Simulation summary

As1 Cd1 P1 Sn1 (R3m, #160)
functional: r2SCAN+rVV10
DOS at the Fermi level (SOC included): 0.04 per eV per atom

La1 Ni6 Sn6 (Immm, #71)
functional: r2SCAN
DOS at the Fermi level (SOC included): 0.47 per eV per atom

Ni5PtTe12 (C2/m)
functional: r2SCAN+rVV10
DOS at the Fermi level (SOC included): 0.46 per eV per atom

Al2 Ba1 Sb2 (R-3m, #166)
functional: r2SCAN+rVV10
DOS at the Fermi level (SOC included): 0.03 per eV per atom

Au1 Sn2 (I4/mcm, #140)
functional: r2SCAN
DOS at the Fermi level (SOC included): 0.36 per eV per atom

Hf2 Mn9 Zr1 (R-3m, #166)
functional: r2SCAN
DOS at the Fermi level (SOC included): 0.64 per eV per atom
cohesive energy per atom with spin-orbit coupling (SOC): 3.98 eV atom⁻¹

Au2 Pd1 Y1 (Fmmm, #69)
functional: r2SCAN
DOS at the Fermi level (SOC included): 0.34 per eV per atom

Ag1 Ce1 I6 (P-1, #2)
functional: r2SCAN+rVV10
DOS at the Fermi level (SOC included): 0.34 per eV per atom

Ag3 Au1 In4 Sr2 (P-4m2, #115)
functional: r2SCAN
DOS at the Fermi level (SOC included): 0.44 per eV per atom

Bi3 Ca1 Pd3 (C2/m, #12)
functional: r2SCAN
DOS at the Fermi level (SOC included): 0.36 per eV per atom

Ca4 In1 N2 Sn1 (Amm2, #38)
functional: r2SCAN
DOS at the Fermi level (SOC included): 0.19 per eV per atom

Cu2 Fe1 Pt3 (Cmmm, #65)
functional: r2SCAN
DOS at the Fermi level (SOC included): 0.38 per eV per atom
cohesive energy per atom with spin-orbit coupling (SOC): 4.89 eV atom⁻¹